DFT results

- Yb3Pd4 [R-3]: r²SCAN net moment 0.2 μB per atom
- C10H14MnN8O2 [P-1]: r2SCAN+rVV10 net moment 0.0 μB per atom
- Mn4OF6 [P63mc]: r2SCAN+U net moment 0.0 μB per atom
- FeGeSbO6 [P-31c]: HSE06 net moment 0.0 μB per atom